Simulation summary

## Hf3GeO8 (space group Pca2_1, no. 29)
HSE06 hybrid DFT results
cell volume (48 atoms): 512.6 Å³

## ScVO3 (space group Cc, no. 9)
r²SCAN+U+rVV10 results
volume of the conventional unit cell (20 atoms): 215.6 Å³